| Compound | Symmetry | System | Functional | Remark | Result | measured |
|---|---|---|---|---|---|---|
| VH2 | I4/mmm | - | DFT-r2SCAN | - | density 4.44 g/cm³; energy above competing phases -97 meV/atom; cohesive energy 3.39 eV/atom; states at Fermi level 0.41 per eV per atom | VH2 (Fm-3m): density 4.51 g/cm³, cohesive energy 3.42 eV per atom |
| TiTa2Nb | Fm-3m | - | DFT-r2SCAN | - | states at the Fermi level per eV per atom of its element (Ti 3d) 1.51; states at the Fermi level per eV per atom of its element (Ta 5d) 1.14; states at the Fermi level per eV per atom of its element (Nb 4d) 0.96 | - |
| Sc3RuPt2Ge3 | Amm2 | - | DFT-r2SCAN | - | nearest neighbours (Ru–Ge) 2.50 Å; nearest neighbours (Pt–Ge) 2.56 Å; nearest neighbours (Sc–Ge) 2.77 Å | - |
| BaMg5Bi4 | P-3m1 | interstitial Mg | DFT-HSE06 | further charges may be stable | transition level above valence band (+2/+1) 0.56 eV; transition level below conduction band (+2/+1) 0.03 eV; transition level above valence band (+1/0) 0.59 eV; transition level below conduction band (+1/0) 0.00 eV | - |
| hexagonal WC(10-10)/hexagonal Ho(10-10) junction | - | - | r²SCAN+rVV10 | - | work of separation 3.88 J/m²; shortest distance across 2.43 Å; contact potential 1.90 eV | - |
| Al₅InP₆ | C222, #21 | neutral Al monovacancy (VAl) (site 3 of 3), 24-atom supercell, referenced to the pure elements | DFT-PBEsol | doubtful | formation energy 4.87 eV | - |
| Fm-3m PbF2(110) on I-42d ZnSnAs2(110) | - | - | r²SCAN+rVV10 | - | work of separation 0.727 J/m²; shortest distance across 2.01 Å; interface dipole -1.20 eV | - |
| antiperovskite InTi₃C | Pm-3m, #221 | - | DFT-r2SCAN | - | mean Bader charge (Ti) 1.30 e; mean Bader charge (In) -1.53 e; mean Bader charge (C) -2.35 e | - |
| BiAgP₂S₆ | P-1, #2 | - | r²SCAN+rVV10 | - | nearest neighbours (P–S) 2.00 Å; nearest neighbours (Ag–S) 2.55 Å; nearest neighbours (Bi–S) 2.80 Å | - |
| InSrP | P4/nmm, #129 | - | PET-MAD-S 1.6 (machine-learned potential) | - | bulk modulus 38 GPa | - |
| TiIrRhPt | Pmmm | - | HSEsol | - | volume 13.9 Å³/atom | - |
| Co₄CaAs₂ | P4₂/mnm, #136 | - | DFT-r2SCAN | - | quadrupole coupling size (Co) 28.4 MHz; highest NQR line (Co) 6.07 MHz; field gradient Vzz (As) -7.26 ×10²¹ V/m²; field gradient's asymmetry (As) 0.91; quadrupole coupling size (As) 54.6 MHz; highest NQR line (As) 30.8 MHz | - |
| Zn₃Au₂Ag₃ | Pmmm, #47 | - | DFT-r2SCAN | - | states at the Fermi level per eV per atom of its element (Ag 4d) 0.040; states at the Fermi level per eV per atom of its element (Au 5d) 0.063; states at the Fermi level per eV per atom of its element (Zn 3d) 0.005 | - |
| C₁₄H₁₈N₁₂O₈Zn | P-1, #2 | - | r²SCAN+rVV10 | - | bulk over shear modulus 2.35; longitudinal sound speed 3.67 km/s; transverse sound speed 1.91 km/s; mean sound speed 2.14 km/s; Debye temperature 299 K; minimum lattice thermal conductivity 0.92 W/(m K) | - |
| CoCs₂SiO₄ | Cmc2₁, #36 | at 300 kelvin | r²SCAN+U | - | lattice thermal conductivity (a) 1.9 W/(m K); lattice thermal conductivity (b) 0.71 W/(m K); lattice thermal conductivity (c) 1.2 W/(m K) | - |
| In₄NP₂As | P3m1, #156 | - | GFN1-xTB (tight binding) | without LO-TO splitting | highest zone-center phonon 424 cm-1 | - |
| LaPt3Al2 | Cmcm | - | DFT-r2SCAN | - | reflectance (450 nm) 50 %; reflectance (550 nm) 50 %; reflectance (633 nm) 55 %; reflectance (650 nm) 56 % | - |
| WTa₅C₆ | C2/m, #12 | C-site Ge (GeC) (next to 4 Ta and 2 W), 1 out of 18 | DFT-HSE06 | - | density of states within about 0.4 eV of the Fermi level 0.288 states/eV per atom | - |
| defect chalcopyrite Al₂ZnTe₄ | - | p-type transport | HSE06 with spin–orbit coupling | - | Seebeck coefficient at 600 K (doping 1e+18 per cm³) 595 μV/K; Seebeck coefficient at 600 K (doping 1e+19 per cm³) 398 μV/K; Seebeck coefficient at 600 K (doping 1e+20 per cm³) 212 μV/K; Seebeck coefficient at 600 K (doping 1e+21 per cm³) 78 μV/K | - |
| ULiRbTe₃ | P2₁/m, #11 | - | DFT-HSE06 | - | calculated band gap 1.55 eV | - |
| HfSiO4 | P4/nbm | - | DFT-HSE06 | - | calculated smallest direct gap 5.741 eV | - |
| Hg₅S₄Te | I-4, #82 | - | PET-OMat-S+D3(BJ) (machine-learned potential) | - | lowest optical phonon at the zone centre (negative if imaginary) 20.09 cm⁻¹ | - |
| In₃TaTi₆ | P2₁/m, #11 | - | DFT-r2SCAN | - | formation energy -0.18 eV/atom | - |
| CuAg₂AsO₄ | P1, #1 | - | r²SCAN with HSE06 band edges | only lower bounds | p type limit above valence band -0.28 eV; n type limit below conduction band 0.04 eV | - |
| Au₃Mg₅ | I4/mcm, #140 | - | DFT-r2SCAN | - | colour CIELAB (L*) 90; colour CIELAB (a*) 2; colour CIELAB (b*) 0.00; colour CIELAB (C*) 2 | - |
| SnAu₂ | I4/mmm, #139 | - | PET-OMAD-S (machine-learned potential) | - | bulk modulus 105 GPa | - |
| SbOCl | R-3, #148 | - | r²SCAN+rVV10 with the gap of HSE06, with independent particles | - | film's extinction coefficient k at 193 nm 1.31; film's refractive index n at 193 nm 2.17 | - |
| LiC₂HO₂ | P-1, #2 | uniaxial strain ε = +3% along [100] | PET-MAD-S 1.6 (machine-learned potential) | - | energy relative to the unstrained cell 1.036 meV/atom; uniaxial stress, positive in tension 1.104 GPa | - |
| Ca2RhIrSi2 | Ibam | - | DFT-r2SCAN | - | unscreened plasma energy of free electrons 3.20 eV; least unscreened plasma energy over polarisations 3.05 eV; lowest plasmon 16.61 eV; sunlight absorbed by an opaque piece 51 %; daylight through a 10 nm film 32 %; width of hyperbolic range 0.00 eV | - |
| V₂ZnO₆ | C2/c, #15 | - | DFT-r2SCAN | - | electron density of states mass 5.5 m_e; effective density of conduction states at 300 K 3.3e+20 per cm³; distance to the next conduction band 0.00 eV; hole mass 2.0 m_e; hole density of states mass 3.3 m_e; effective density of valence states at 300 K 1.5e+20 per cm³ | - |
| Zr₂KO₂N | P-6m2, #187 | - | DFT-r2SCAN | - | bulk modulus 145 GPa | - |
| ferruccite (NaBF4) | Cmcm | at 3 GPa | DFT-r2SCAN | - | lowest optical phonon at the zone centre (negative if imaginary) 34.38 cm⁻¹ | - |